r2SCAN with HSE06 band edges predicts that VIr3 on AlGaN2(10-10) (remark: this method failed its lab check) has an n-type Schottky barrier height of 2.08 eV and a p-type Schottky barrier height of 2.10 eV.